| formula | space group | theory | spontaneous polarisation [μC cm⁻²] |
|---|---|---|---|
| BaFeF4 | Cmc2_1, #36 | r2SCAN+rVV10, at 0 K, by one route | 10.4 |